First-principles data

When Sr₂Pt₂O₇ [Fd3̄m] is calculated with r²SCAN, the Sr 4d projected DOS at the Fermi level (states/eV per Sr atom) is 0.044, the Pt 5d projected DOS at the Fermi level (states/eV per Pt atom) is 0.35 and the O 2p projected DOS at the Fermi level (states/eV per O atom) is 0.22.

We ran r²SCAN on FeCo7Ir2 [P-1] and found that its Fe 3d projected DOS at the Fermi level (states/eV per Fe atom) is 0.44, its Co 3d projected DOS at the Fermi level (states/eV per Co atom) is 0.64 and its Ir 5d projected DOS at the Fermi level (states/eV per Ir atom) is 0.48.

When Sc₂InGe [P2₁/m] is calculated with r²SCAN, the Sc 3d projected DOS at the Fermi level (states/eV per Sc atom) is 1.00, the In 5s projected DOS at the Fermi level (states/eV per In atom) is 0.012, the In 5p projected DOS at the Fermi level (states/eV per In atom) is 0.34, the Ge 4s projected DOS at the Fermi level (states/eV per Ge atom) is 0.010 and the Ge 4p projected DOS at the Fermi level (states/eV per Ge atom) is 0.16.

We ran r²SCAN on Mn2Pd6Sn [P-1] and found that its Mn 3d projected DOS at the Fermi level (states/eV per Mn atom) is 0.21, its Pd 4d projected DOS at the Fermi level (states/eV per Pd atom) is 0.22, its Sn 5s projected DOS at the Fermi level (states/eV per Sn atom) is 0.096 and its Sn 5p projected DOS at the Fermi level (states/eV per Sn atom) is 0.40.

When BaPdIn₆ [P4/mmm] is calculated with r²SCAN, the Ba 5d projected DOS at the Fermi level (states/eV per Ba atom) is 0.34, the Pd 4d projected DOS at the Fermi level (states/eV per Pd atom) is 0.14, the In 5s projected DOS at the Fermi level (states/eV per In atom) is 0.055 and the In 5p projected DOS at the Fermi level (states/eV per In atom) is 0.25.

We ran r²SCAN on Sr₄Ag₃Al [Pmm2] and found that its Sr 4d projected DOS at the Fermi level (states/eV per Sr atom) is 0.74, its Ag 4d projected DOS at the Fermi level (states/eV per Ag atom) is 0.038 and its Al 3p projected DOS at the Fermi level (states/eV per Al atom) is 1.34.

We ran r²SCAN on NiPS [P2₁/c] and found that its Ni 3d projected DOS at the Fermi level (states/eV per Ni atom) is 0.67, its P 3p projected DOS at the Fermi level (states/eV per P atom) is 0.23 and its S 3p projected DOS at the Fermi level (states/eV per S atom) is 0.32.

We ran r2SCAN+rVV10 on Sn₄Bi [R3̄m] and found that its Sn 5s projected DOS at the Fermi level (states/eV per Sn atom) is 0.086, its Sn 5p projected DOS at the Fermi level (states/eV per Sn atom) is 0.41, its Bi 6s projected DOS at the Fermi level (states/eV per Bi atom) is 0.027 and its Bi 6p projected DOS at the Fermi level (states/eV per Bi atom) is 0.59.

We ran r²SCAN on Pd₈SnP₂ [C2/m] and found that its Pd 4d projected DOS at the Fermi level (states/eV per Pd atom) is 0.26, its Sn 5s projected DOS at the Fermi level (states/eV per Sn atom) is 0.064, its Sn 5p projected DOS at the Fermi level (states/eV per Sn atom) is 0.53 and its P 3p projected DOS at the Fermi level (states/eV per P atom) is 0.41.

When SrCrMnP2 [I-4m2] is calculated with r²SCAN, the Sr 4d projected DOS at the Fermi level (states/eV per Sr atom) is 0.064, the Cr 3d projected DOS at the Fermi level (states/eV per Cr atom) is 0.48, the Mn 3d projected DOS at the Fermi level (states/eV per Mn atom) is 0.23 and the P 3p projected DOS at the Fermi level (states/eV per P atom) is 0.18.

We ran r²SCAN on RhPd [R3̄m] and found that its Rh 4d projected DOS at the Fermi level (states/eV per Rh atom) is 1.94 and its Pd 4d projected DOS at the Fermi level (states/eV per Pd atom) is 1.40.

We ran r²SCAN on Y₃IrZn₃ [C2/m] and found that its Y 4d projected DOS at the Fermi level (states/eV per Y atom) is 1.14, its Ir 5d projected DOS at the Fermi level (states/eV per Ir atom) is 0.27 and its Zn 3d projected DOS at the Fermi level (states/eV per Zn atom) is 0.013.